Calculated properties

r2SCAN run on MgCd3Te4 (P-43m) finished: density ρ = 5.190 g/cm³, avg. NN distance rNN = 2.814 Å, length of lattice vector a = 6.534 Å, mean bond length between the Te site and its 4 nearest neighbours = 2.829 Å
r2SCAN+U run on Na2MgMnF6 (Pna2_1, #33) finished: density ρ = 3.35 g/cm³, E_hull (compound itself excluded from the hull) = 5 meV per atom
r2SCAN+rVV10 run on NiHfS3 (R-3, #148) finished: density ρ = 6.02 g/cm³, E_hull (compound itself excluded from the hull) = 66 meV per atom, crystal binding energy relative to isolated atoms = 5.39 eV per atom
r2SCAN run on Ca2Cu3AgSb4 (P-4m2, #115) finished: density ρ = 6.42 g/cm³
r2SCAN+rVV10 run on ordered Hg0.5Cd0.5Se (P-42_1m, #113) finished: density ρ = 7.01 g/cm³, E_hull (compound itself excluded from the hull) = 16 meV per atom, crystal binding energy relative to isolated atoms = 2.34 eV per atom
r2SCAN+U run on CuNi2PtO5 (C2/m, #12) finished: density ρ = 7.90 g/cm³, E_hull (compound itself excluded from the hull) = 63 meV per atom
r2SCAN run on ZrBe16Ge15As32 (P-4, #81) finished: density ρ = 4.84 g/cm³, E_hull (compound itself excluded from the hull) = 31 meV per atom, crystal binding energy relative to isolated atoms = 3.63 eV per atom
r2SCAN+rVV10 run on amorphous hafnium titanium lutetium oxide (Ti/(Hf+Ti+Lu) = 0.35, Lu/(Hf+Ti+Lu) = 0.05) (remark: a learned potential made the glass) finished: density ρ = 7.667 g/cm³, Young's modulus = 133.901 GPa, mean cationic coordination number ⟨CN⟩ = 6.198, mean bond distance = 2.063 Å, ΔE_form = -3.587 eV per atom
r2SCAN+rVV10 run on amorphous indium zinc tungsten oxide (Zn/(In+Zn+W) = 0.25, W/(In+Zn+W) = 0.15) (remark: a learned potential made the glass) finished: density ρ = 6.748 g/cm³, Young's modulus = 96.019 GPa, mean cationic coordination number ⟨CN⟩ = 5.308, mean bond distance = 2.084 Å, ΔE_form = -1.845 eV per atom
r2SCAN run on V2GeC MAX phase finished: density ρ = 6.60 g/cm³, E_hull (compound itself excluded from the hull) = -20 meV per atom, crystal binding energy relative to isolated atoms = 5.75 eV per atom, electronic density of states at the Fermi level N(EF) = 0.62 per eV per atom; vs measured: density 6.5 g/cm³
r2SCAN run on BaY3F11 (P-1, #2) finished: density ρ = 5.02 g/cm³, E_hull (compound itself excluded from the hull) = 48 meV per atom, crystal binding energy relative to isolated atoms = 6.00 eV per atom
r2SCAN run on CrFeB8 (P21/c), no spin finished: density ρ = 4.46 g/cm³, crystal binding energy relative to isolated atoms = 5.92 eV per atom, electronic density of states at the Fermi level N(EF) = 0.399 per eV per atom